First-principles data

When CrGe2F6 in C2/c is calculated with r2SCAN+U+rVV10, the density is 4.07 g/cm³.

When Ca4O2Si in P4/nmm is calculated with r2SCAN meta-GGA, the density is 2.58 g/cm³, the energy above competing phases is 78 meV/atom and the cohesive energy is 4.68 eV/atom.